{"formula": "P63/mmc Er(0001) on I4/mmm Ba2ZrO4(001)", "xc": "r2SCAN+rVV10", "remark": "this method failed a lab check: work of separation", "work of separation [J/m²]": 1.49}